DFT (r2SCAN) predicts that Ag<sub>3</sub>GaAl<sub>6</sub> in P-3m1 has an E<sub>hull</sub> of 44 meV per atom, a cohesive energy per atom of 3.28 eV per atom, a total density of states (TDOS) at E<sub>F</sub> of 0.31 per eV per atom, a bare linear specific-heat coefficient γ<sub>b</sub> of 7.3 mJ/(mol K²) and a crystal density of 5.60 g/cm³.

DFT (r2SCAN) gives K3Cu2RhCl9 in P-3m1 an E<sub>hull</sub> of 26 meV per atom, a cohesive energy per atom of 3.19 eV per atom, a total density of states (TDOS) at E<sub>F</sub> of 0.10 per eV per atom, a bare linear specific-heat coefficient γ<sub>b</sub> of 3.5 mJ/(mol K²) and a crystal density of 3.25 g/cm³.

DFT (r2SCAN) gives TiMnPt<sub>14</sub> in P4/mmm an E<sub>hull</sub> of 33 meV per atom, a cohesive energy per atom of 5.84 eV per atom, a total density of states (TDOS) at E<sub>F</sub> of 1.11 per eV per atom, a bare linear specific-heat coefficient γ<sub>b</sub> of 41.8 mJ/(mol K²), a crystal density of 19.42 g/cm³ and an E<sub>form</sub> (SOC) of -0.363 eV per atom.

DFT (r2SCAN) predicts that Pd7AuP2 in I4/mmm has an E<sub>hull</sub> of 42 meV per atom, a cohesive energy per atom of 4.28 eV per atom, a total density of states (TDOS) at E<sub>F</sub> of 0.52 per eV per atom, a bare linear specific-heat coefficient γ<sub>b</sub> of 12.2 mJ/(mol K²), a crystal density of 10.88 g/cm³ and an E<sub>form</sub> (SOC) of -0.388 eV per atom.

DFT (r2SCAN) gives TiP<sub>2</sub> in Pnma an E<sub>hull</sub> of 0.0 meV per atom, a cohesive energy per atom of 4.70 eV per atom, a total density of states (TDOS) at E<sub>F</sub> of 0.20 per eV per atom, a bare linear specific-heat coefficient γ<sub>b</sub> of 1.38 mJ/(mol K²) and a crystal density of 4.28 g/cm³. In the lab, TiP2 (phase not stated) shows a density of 4.272 g/cm³ (X-ray).

DFT (r2SCAN) gives ordered NiIn<sub>0.5</sub>Al<sub>0.5</sub> in P4/mmm an E<sub>hull</sub> of 67 meV per atom, a cohesive energy per atom of 4.21 eV per atom, a total density of states (TDOS) at E<sub>F</sub> of 0.43 per eV per atom, a bare linear specific-heat coefficient γ<sub>b</sub> of 2.04 mJ/(mol K²) and a crystal density of 8.01 g/cm³.

DFT (r2SCAN) gives Y3Ge7 in Cmmm an E<sub>hull</sub> of 89 meV per atom, a cohesive energy per atom of 4.48 eV per atom, a total density of states (TDOS) at E<sub>F</sub> of 0.29 per eV per atom, a bare linear specific-heat coefficient γ<sub>b</sub> of 6.8 mJ/(mol K²) and a crystal density of 6.22 g/cm³.

DFT (r2SCAN) predicts that Nb<sub>5</sub>Rh in Cmmm has an E<sub>hull</sub> of 29 meV per atom, a cohesive energy per atom of 6.46 eV per atom, a total density of states (TDOS) at E<sub>F</sub> of 0.64 per eV per atom, a bare linear specific-heat coefficient γ<sub>b</sub> of 9.06 mJ/(mol K²) and a crystal density of 9.13 g/cm³.

DFT (r2SCAN) gives Ac<sub>3</sub>Pt<sub>4</sub>Si<sub>2</sub> in C2/m an E<sub>hull</sub> of 18 meV per atom, a cohesive energy per atom of 5.93 eV per atom, a total density of states (TDOS) at E<sub>F</sub> of 0.55 per eV per atom, a bare linear specific-heat coefficient γ<sub>b</sub> of 11.61 mJ/(mol K²), a crystal density of 11.62 g/cm³ and an E<sub>form</sub> (SOC) of -1.173 eV per atom.

DFT (r2SCAN) predicts that Ba2Pd3AgGe4 in P-4m2 has an E<sub>hull</sub> of 68 meV per atom, a cohesive energy per atom of 4.04 eV per atom, a total density of states (TDOS) at E<sub>F</sub> of 0.52 per eV per atom, a bare linear specific-heat coefficient γ<sub>b</sub> of 12.2 mJ/(mol K²) and a crystal density of 7.66 g/cm³.

DFT (r2SCAN) gives SrLaAgSi<sub>3</sub> in Fmmm an E<sub>hull</sub> of 1 meV per atom, a cohesive energy per atom of 4.40 eV per atom, a total density of states (TDOS) at E<sub>F</sub> of 0.46 per eV per atom, a bare linear specific-heat coefficient γ<sub>b</sub> of 6.54 mJ/(mol K²) and a crystal density of 5.01 g/cm³.

DFT (r2SCAN) predicts that ScRh<sub>4</sub>Sn<sub>6</sub> in I-42m has an E<sub>hull</sub> of 50 meV per atom, a cohesive energy per atom of 4.66 eV per atom, a total density of states (TDOS) at E<sub>F</sub> of 0.47 per eV per atom, a bare linear specific-heat coefficient γ<sub>b</sub> of 12.3 mJ/(mol K²), a crystal density of 8.50 g/cm³ and an E<sub>form</sub> (SOC) of -0.529 eV per atom.

r²SCAN+rVV10 gives CaIn<sub>3</sub>Bi<sub>4</sub> in C2/m an E<sub>hull</sub> of 101 meV per atom, a cohesive energy per atom of 2.72 eV per atom, a total density of states (TDOS) at E<sub>F</sub> of 0.44 per eV per atom, a bare linear specific-heat coefficient γ<sub>b</sub> of 8.32 mJ/(mol K²), a crystal density of 8.66 g/cm³ and an E<sub>form</sub> (SOC) of -0.178 eV per atom.

DFT (r2SCAN) gives Ca<sub>3</sub>LaIn<sub>4</sub> in R-3m an E<sub>hull</sub> of 7 meV per atom, a cohesive energy per atom of 3.07 eV per atom, a total density of states (TDOS) at E<sub>F</sub> of 0.54 per eV per atom, a bare linear specific-heat coefficient γ<sub>b</sub> of 10.08 mJ/(mol K²) and a crystal density of 5.13 g/cm³.

DFT (r2SCAN) gives Ca<sub>3</sub>Cu<sub>3</sub>Ga<sub>8</sub> in Immm an E<sub>hull</sub> of 20 meV per atom, a cohesive energy per atom of 3.32 eV per atom, a total density of states (TDOS) at E<sub>F</sub> of 0.25 per eV per atom, a bare linear specific-heat coefficient γ<sub>b</sub> of 8.3 mJ/(mol K²) and a crystal density of 5.79 g/cm³.

DFT (r2SCAN) gives Pt2RhGa in Fmmm an E<sub>hull</sub> of 4 meV per atom, a cohesive energy per atom of 5.35 eV per atom, a total density of states (TDOS) at E<sub>F</sub> of 0.63 per eV per atom, a bare linear specific-heat coefficient γ<sub>b</sub> of 5.96 mJ/(mol K²), a crystal density of 16 g/cm³ and an E<sub>form</sub> (SOC) of -0.424 eV per atom.

DFT (r2SCAN) predicts that LaMgPd<sub>6</sub> in P4/mmm has an E<sub>hull</sub> of 25 meV per atom, a cohesive energy per atom of 4.40 eV per atom, a total density of states (TDOS) at E<sub>F</sub> of 0.70 per eV per atom, a bare linear specific-heat coefficient γ<sub>b</sub> of 13.28 mJ/(mol K²) and a crystal density of 9.83 g/cm³.

DFT (r2SCAN) predicts that Ti2IrPdCu2Ga2 in P-4m2 has an E<sub>hull</sub> of 68 meV per atom, a cohesive energy per atom of 4.78 eV per atom, a total density of states (TDOS) at E<sub>F</sub> of 0.53 per eV per atom, a bare linear specific-heat coefficient γ<sub>b</sub> of 10.00 mJ/(mol K²), a crystal density of 9.76 g/cm³ and an E<sub>form</sub> (SOC) of -0.520 eV per atom.

DFT (r2SCAN) gives Co<sub>3</sub>Ga in P6<sub>3</sub>/mmc an E<sub>hull</sub> of 82 meV per atom, a cohesive energy per atom of 4.27 eV per atom, a total density of states (TDOS) at E<sub>F</sub> of 1.18 per eV per atom, a bare linear specific-heat coefficient γ<sub>b</sub> of 11.12 mJ/(mol K²) and a crystal density of 8.99 g/cm³.

DFT (r2SCAN) gives PtBe in Pm-3m an E<sub>hull</sub> of 0.0 meV per atom, a cohesive energy per atom of 5.50 eV per atom, a total density of states (TDOS) at E<sub>F</sub> of 0.41 per eV per atom, a bare linear specific-heat coefficient γ<sub>b</sub> of 1.92 mJ/(mol K²), a crystal density of 14.96 g/cm³ and an E<sub>form</sub> (SOC) of -0.742 eV per atom.

DFT (r2SCAN) predicts that La<sub>6</sub>CoRh<sub>2</sub>Ir in R3 has an E<sub>hull</sub> of 80 meV per atom, a cohesive energy per atom of 5.13 eV per atom, a total density of states (TDOS) at E<sub>F</sub> of 0.49 per eV per atom, a bare linear specific-heat coefficient γ<sub>b</sub> of 11.5 mJ/(mol K²), a crystal density of 7.41 g/cm³ and an E<sub>form</sub> (SOC) of -0.485 eV per atom.

r²SCAN+rVV10 gives Sr<sub>3</sub>Ni<sub>2</sub>Cu<sub>2</sub>Sb<sub>4</sub> in P-3m1 an E<sub>hull</sub> of 86 meV per atom, a cohesive energy per atom of 3.82 eV per atom, a total density of states (TDOS) at E<sub>F</sub> of 0.49 per eV per atom, a bare linear specific-heat coefficient γ<sub>b</sub> of 12.6 mJ/(mol K²), a crystal density of 6.11 g/cm³ and an E<sub>form</sub> (SOC) of -0.631 eV per atom.

DFT (r2SCAN) gives Ca<sub>2</sub>Rh<sub>4</sub>InSb<sub>3</sub> in P-4m2 an E<sub>hull</sub> of 46 meV per atom, a cohesive energy per atom of 4.33 eV per atom, a total density of states (TDOS) at E<sub>F</sub> of 0.54 per eV per atom, a bare linear specific-heat coefficient γ<sub>b</sub> of 12.7 mJ/(mol K²), a crystal density of 7.68 g/cm³ and an E<sub>form</sub> (SOC) of -0.730 eV per atom.

DFT (r2SCAN) gives MnCo8 in I4/mmm an E<sub>hull</sub> of 44 meV per atom, a cohesive energy per atom of 4.57 eV per atom, a total density of states (TDOS) at E<sub>F</sub> of 0.59 per eV per atom, a bare linear specific-heat coefficient γ<sub>b</sub> of 12.42 mJ/(mol K²) and a crystal density of 8.71 g/cm³.

DFT (r2SCAN) gives ThCuSb in P-6m2 an E<sub>hull</sub> of 38 meV per atom, a cohesive energy per atom of 4.82 eV per atom, a total density of states (TDOS) at E<sub>F</sub> of 0.18 per eV per atom, a bare linear specific-heat coefficient γ<sub>b</sub> of 1.26 mJ/(mol K²), a crystal density of 9.88 g/cm³ and an E<sub>form</sub> (SOC) of -0.696 eV per atom.

DFT (r2SCAN) predicts that ordered CaGa<sub>0.2</sub>Al<sub>0.8</sub>Si in P-6m2 has an E<sub>hull</sub> of 10 meV per atom, a cohesive energy per atom of 3.86 eV per atom, a total density of states (TDOS) at E<sub>F</sub> of 0.38 per eV per atom, a bare linear specific-heat coefficient γ<sub>b</sub> of 2.73 mJ/(mol K²) and a crystal density of 2.60 g/cm³.

DFT (r2SCAN) gives Mg3CuAu2 in Cmmm an E<sub>hull</sub> of 41 meV per atom, a cohesive energy per atom of 3.07 eV per atom, a total density of states (TDOS) at E<sub>F</sub> of 0.28 per eV per atom, a bare linear specific-heat coefficient γ<sub>b</sub> of 3.96 mJ/(mol K²), a crystal density of 8.75 g/cm³ and an E<sub>form</sub> (SOC) of -0.434 eV per atom.

DFT (r2SCAN) predicts that VMoPt<sub>2</sub> in P4/mmm has an E<sub>hull</sub> of 58 meV per atom, a cohesive energy per atom of 5.87 eV per atom, a total density of states (TDOS) at E<sub>F</sub> of 0.68 per eV per atom, a bare linear specific-heat coefficient γ<sub>b</sub> of 6.44 mJ/(mol K²), a crystal density of 15.16 g/cm³ and an E<sub>form</sub> (SOC) of -0.452 eV per atom.

DFT (r2SCAN) predicts that Mg<sub>2</sub>TiRh<sub>4</sub>Ga in P4/mmm has an E<sub>hull</sub> of 0.0 meV per atom, a cohesive energy per atom of 4.88 eV per atom, a total density of states (TDOS) at E<sub>F</sub> of 0.23 per eV per atom, a bare linear specific-heat coefficient γ<sub>b</sub> of 4.32 mJ/(mol K²) and a crystal density of 8.47 g/cm³.

DFT (r2SCAN) predicts that TiNbZn<sub>4</sub> in Pmmm has an E<sub>hull</sub> of 102 meV per atom, a cohesive energy per atom of 2.99 eV per atom, a total density of states (TDOS) at E<sub>F</sub> of 0.51 per eV per atom, a bare linear specific-heat coefficient γ<sub>b</sub> of 7.20 mJ/(mol K²) and a crystal density of 7.37 g/cm³.

DFT (r2SCAN) predicts that Ni<sub>5</sub>CuGe<sub>2</sub> in Pbam has an E<sub>hull</sub> of 19 meV per atom, a cohesive energy per atom of 4.57 eV per atom, a total density of states (TDOS) at E<sub>F</sub> of 0.42 per eV per atom, a bare linear specific-heat coefficient γ<sub>b</sub> of 7.92 mJ/(mol K²) and a crystal density of 9.31 g/cm³.

DFT (r2SCAN) predicts that La<sub>3</sub>MgIn<sub>2</sub> in P-3m1 has an E<sub>hull</sub> of 28 meV per atom, a cohesive energy per atom of 3.54 eV per atom, a total density of states (TDOS) at E<sub>F</sub> of 0.72 per eV per atom, a bare linear specific-heat coefficient γ<sub>b</sub> of 10.20 mJ/(mol K²) and a crystal density of 5.96 g/cm³.